Simulation summary

DFT (PBEsol) run on TiPtIn (space group P63/mmc) finished: unit cell volume = 101.8 Å³, number of atoms in the cell = 6